First-principles data

HSE12 predicts that NiSbAs in Pmn21 has a volume of the unit cell (6 atoms) of 109.1 Å³. r2SCAN predicts that Sn2GeSeTe2 in #156 has a volume of the unit cell (12 atoms) of 355.9 Å³.